DFT results

At the r2SCAN+U level, RaMn2Am2O7 (space group I4/mmm) shows a net spin moment of 0.00 Bohr magnetons per atom.
According to DFT (r2SCAN), amorphous 69.3TiO2-17.6Ta2O5-13.1La2O3 (mol%) (remark: a learned potential made the glass) has an ε_s of 26.091.